TcSi3 (Cmce) was studied in r²SCAN, where its ΔE_f equals -0.04 eV per atom. Within r²SCAN+U, Sc3CoNa3O8 (R-3m) is found to have a Curie–Weiss temperature of -3.4 K.